First-principles data

## SrBrCl [P-62m]
r2SCAN, quasi-harmonic to first order results
α_V/3 at 300 K (r2SCAN): 26.6 ppm/°C
Grüneisen γ (300 K, r²SCAN): 2.07

## BeNa₂₄Te₇F₁₂ [Amm2]
r2SCAN, quasi-harmonic to first order results
α_V/3 at 300 K (r2SCAN): 33.0 ppm/°C
Grüneisen γ (300 K, r²SCAN): 1.63
r2SCAN thermal pressure coefficient at 300 K: 3.28 MPa/K